Simulation summary

* Li5Co3O8 [F222]: r2SCAN+U heat of formation -1.65 eV atom⁻¹